| Compound | Symmetry | Theory | Result |
|---|---|---|---|
| NH$_{4}$Gd(C$_{2}$O$_{4}$)$_{2}$·H$_{2}$O | P2/c, No. 13 | r2SCAN+rVV10 | nitrogen electric field gradient (V$_{zz}$) 0.20 ×10²¹ V/m²; asymmetry parameter of the electric field gradient at N 0.11; modulus of the nitrogen nuclear quadrupole coupling e²Qq/h 0.099 MHz; highest NQR transition frequency for N 0.077 MHz; gadolinium electric field gradient (V$_{zz}$) -3.92 ×10²¹ V/m²; asymmetry parameter of the electric field gradient at Gd 0.59 |
| Pb2ZnSi2O7 | P-421m | r²SCAN | lead electric field gradient (V$_{zz}$) -23.8 ×10²¹ V/m²; asymmetry parameter of the electric field gradient at Pb 0.59; zinc electric field gradient (V$_{zz}$) 3.26 ×10²¹ V/m²; asymmetry parameter of the electric field gradient at Zn 0.00; modulus of the zinc nuclear quadrupole coupling e²Qq/h 9.62 MHz; highest NQR transition frequency for Zn 2.89 MHz |
| Li$_{2}$ThTe$_{3}$ | C2/m, No. 12 | r2SCAN+rVV10 | thorium electric field gradient (V$_{zz}$) 2.31 ×10²¹ V/m²; asymmetry parameter of the electric field gradient at Th 0.22; modulus of the thorium nuclear quadrupole coupling e²Qq/h 173 MHz; highest NQR transition frequency for Th 51.5 MHz |
| Cs$_{2}$PbGeO$_{4}$ | Pmmn, No. 59 | r²SCAN | cesium electric field gradient (V$_{zz}$) 13.0 ×10²¹ V/m²; asymmetry parameter of the electric field gradient at Cs 0.32; modulus of the cesium nuclear quadrupole coupling e²Qq/h 1.08 MHz; highest NQR transition frequency for Cs 0.228 MHz; lead electric field gradient (V$_{zz}$) -22.4 ×10²¹ V/m²; asymmetry parameter of the electric field gradient at Pb 0.97 |
| LaCu$_{3}$Au$_{2}$ | P6/mmm, No. 191 | r²SCAN | lanthanum electric field gradient (V$_{zz}$) 19.2 ×10²¹ V/m²; asymmetry parameter of the electric field gradient at La 0.00; modulus of the lanthanum nuclear quadrupole coupling e²Qq/h 95.5 MHz; highest NQR transition frequency for La 20.5 MHz; copper electric field gradient (V$_{zz}$) 5.88 ×10²¹ V/m²; asymmetry parameter of the electric field gradient at Cu 0.18 |
| Mn$_{22}$AlC$_{6}$ | Fm$\bar{3}$m, No. 225 | r²SCAN | aluminum electric field gradient (V$_{zz}$) -0.09 ×10²¹ V/m²; asymmetry parameter of the electric field gradient at Al 0.00; modulus of the aluminum nuclear quadrupole coupling e²Qq/h 0.310 MHz; highest NQR transition frequency for Al 0.093 MHz; carbon electric field gradient (V$_{zz}$) 0.81 ×10²¹ V/m²; asymmetry parameter of the electric field gradient at C 0.38 |
| BaBiF$_{7}$ | P2$_{1}$/c, No. 14 | r²SCAN | barium electric field gradient (V$_{zz}$) 5.73 ×10²¹ V/m²; asymmetry parameter of the electric field gradient at Ba 0.45; modulus of the barium nuclear quadrupole coupling e²Qq/h 32.7 MHz; highest NQR transition frequency for Ba 16.9 MHz; bismuth electric field gradient (V$_{zz}$) 7.99 ×10²¹ V/m²; asymmetry parameter of the electric field gradient at Bi 0.73 |
| SrMgCu$_{2}$ | Pmmn, No. 59 | r²SCAN | strontium electric field gradient (V$_{zz}$) -4.23 ×10²¹ V/m²; asymmetry parameter of the electric field gradient at Sr 0.53; modulus of the strontium nuclear quadrupole coupling e²Qq/h 31.2 MHz; highest NQR transition frequency for Sr 5.08 MHz; magnesium electric field gradient (V$_{zz}$) 2.09 ×10²¹ V/m²; asymmetry parameter of the electric field gradient at Mg 0.30 |
| CrFe$_{3}$Rh$_{12}$ | P4/mmm, No. 123 | r²SCAN | chromium electric field gradient (V$_{zz}$) -0.29 ×10²¹ V/m²; asymmetry parameter of the electric field gradient at Cr 0.00; modulus of the chromium nuclear quadrupole coupling e²Qq/h 1.05 MHz; highest NQR transition frequency for Cr 0.525 MHz |
| LiAcUO$_{5}$ | C2/c, No. 15 | r²SCAN | uranium electric field gradient (V$_{zz}$) 42.5 ×10²¹ V/m²; asymmetry parameter of the electric field gradient at U 0.77 |
| Ba3In2(AsO4)4 | P21/c | r²SCAN | indium electric field gradient (V$_{zz}$) -3.30 ×10²¹ V/m²; asymmetry parameter of the electric field gradient at In 0.84; modulus of the indium nuclear quadrupole coupling e²Qq/h 61.6 MHz; highest NQR transition frequency for In 9.65 MHz |
| Sr$_{4}$Ti$_{3}$IrO$_{12}$ | P4/m, No. 83 | r²SCAN | strontium electric field gradient (V$_{zz}$) 0.76 ×10²¹ V/m²; asymmetry parameter of the electric field gradient at Sr 0.20; modulus of the strontium nuclear quadrupole coupling e²Qq/h 5.60 MHz; highest NQR transition frequency for Sr 0.931 MHz |
| CsP$_{7}$ | Pbcm, No. 57 | r2SCAN+rVV10 | cesium electric field gradient (V$_{zz}$) -6.49 ×10²¹ V/m²; asymmetry parameter of the electric field gradient at Cs 0.45; modulus of the cesium nuclear quadrupole coupling e²Qq/h 0.539 MHz; highest NQR transition frequency for Cs 0.113 MHz |
| Y$_{3}$NiGa$_{3}$Sn$_{2}$ | P$\bar{6}$2m, No. 189 | r²SCAN | gallium electric field gradient (V$_{zz}$) -6.93 ×10²¹ V/m²; asymmetry parameter of the electric field gradient at Ga 0.57; modulus of the gallium nuclear quadrupole coupling e²Qq/h 28.6 MHz; highest NQR transition frequency for Ga 15.1 MHz; tin electric field gradient (V$_{zz}$) -18.0 ×10²¹ V/m²; asymmetry parameter of the electric field gradient at Sn 0.00 |
| Bi$_{6}$GaNb$_{3}$O$_{18}$ | P1, No. 1 | r²SCAN | gallium electric field gradient (V$_{zz}$) -4.46 ×10²¹ V/m²; asymmetry parameter of the electric field gradient at Ga 0.82; modulus of the gallium nuclear quadrupole coupling e²Qq/h 18.5 MHz; highest NQR transition frequency for Ga 10.2 MHz |
| NbVPt2 | Cmmm, No. 65 | r²SCAN | niobium electric field gradient (V$_{zz}$) 1.98 ×10²¹ V/m²; modulus of the niobium nuclear quadrupole coupling e²Qq/h 15.3 MHz; highest NQR transition frequency for Nb 2.51 MHz; vanadium electric field gradient (V$_{zz}$) 1.69 ×10²¹ V/m² |